compound & symmetry & functional & remark & result \\
\hline
AuCl₃ & #14 & PET-MAD (a learned potential that was trained on r2SCAN), at its own relaxed structure and not DFT's & - & unit cell volume (16 atoms) 435.7 Å³ \\
Ca₃Al₃Sn₂NbO₁₄ & #150 & HSE & - & unit cell volume 294.5 Å³; number of atoms in the cell 23; volume per atom 12.80 Å³ \\
MnO & #131 & GGA-PBE & not the ground state & unit cell volume 46.34 Å³; number of atoms in the cell 4 \\
YLiSTe & #166 & PET-OMAD-S (machine-learned potential) & - & unit cell volume (hexagonal axes) 580.9 Å³; number of atoms in the cell 24 \\
RaSr₂CoO₅ & #140 & r2SCAN+U & - & unit cell volume 568.4 Å³; number of atoms in the cell 36 \\
Hg₄SeS₃ & #38 & Stillinger-Weber (force field) & - & unit cell volume 444.7 Å³; number of atoms in the cell 16; volume per atom 27.80 Å³ \\
Re3Cr2 & P4/mmm & r²SCAN & - & unit cell volume 134.0 Å³; number of formula units Z 2 \\
Ta5W3 & P4/mmm & r²SCAN & - & unit cell volume (8 atoms) 136.8 Å³ \\
PmMnO₃ & #62 & r2SCAN+U & - & unit cell volume 238.8 Å³; number of formula units Z 4 \\
RuFe₃C₄ & #146 & GGA-PBEsol & - & unit cell volume (hexagonal axes, Z = 3) 211.0 Å³; volume per atom 8.790 Å³ \\
Ni₄GaGe₃ & #229 & mBEEF & - & unit cell volume 194.8 Å³; number of formula units Z 2 \\
MnCoTi₂O₆ & #146 & GGA-PBEsol & - & unit cell volume (hexagonal axes, Z = 3) 298.9 Å³ \\
Na₈Ag₆Mn₂O₉ & #147 & PBE+U & - & unit cell volume 379.0 Å³; number of formula units Z 1; volume per atom 15.16 Å³ \\
LaMg₅Ni₂ & #71 & r²SCAN & - & unit cell volume 330.9 Å³; number of formula units Z 2; volume per atom 20.68 Å³ \\
Li₂NaGa₂ & #139 & PET-OMAD-S (machine-learned potential) & - & unit cell volume 205.7 Å³; number of atoms in the cell 10 \\
Mg2Zr2Hg & I4/mmm & HSE & - & unit cell volume 218.3 Å³; number of atoms in the cell 10; volume per atom 21.83 Å³ \\